{"compound": "cubic RhSbSe", "space_group": "P213", "method": "DFT (r2SCAN)", "computed Eg [eV]": 0.87}
{"compound": "Zn3InPS3", "space_group": "R3m", "method": "hybrid DFT (HSE06)", "computed Eg [eV]": 2.38}